crystal & space group & method & result \\
\hline
β-InSe & - & PET-OMAD-S+D3(BJ) (machine-learned potential) & cell volume (Z = 4) 219.9 Å³ \\
hcp Au & P63/mmc & SevenNet-l3i5 (machine-learned potential) & unit-cell volume (2 atoms) 36.36 Å³ \\
CaSe$_2$ & C2/c & LDA & conventional cell volume 286.8 Å³; number of formula units Z 4 \\
Mg$_2$SnS$_4$ & Pnma & r2SCAN & volume of the conventional unit cell 612.4 Å³; number of formula units Z 4 \\
Li2CuBi & Fm-3m & PBEsol & volume of the unit cell 262.7 Å³; number of formula units Z 4 \\
TaO(AsO4) & Cmc21 & r2SCAN & unit cell volume 436.8 Å³; number of atoms in the cell 28 \\
Mn4Zn3Ga2 & I4/mmm & r2SCAN & unit cell volume 262.3 Å³; number of formula units Z 2 \\
Sn4SiS4Se6 & P3m1 & rev-vdW-DF2 & unit cell volume 360.0 Å³; number of formula units Z 1 \\
Ni$_6$Pd$_2$Sn$_3$Sb & Pmm2 & r2SCAN & unit-cell volume (Z = 1) 192.8 Å³ \\
MgZn4O5 & R3m & PBEsol & volume of the conventional unit cell (hexagonal axes) 355.5 Å³; number of formula units Z 3; volume per atom 11.85 Å³ \\
Na$_2$ZnGe$_2$S$_6$ & Cc & revPBE+D3 & volume of the conventional unit cell (Z = 4) 968.9 Å³; volume per atom 22.02 Å³ \\
Pb$_5$SnSe$_3$Te$_3$ & P3m1 & HSE06 & unit cell volume (Z = 1) 378.1 Å³ \\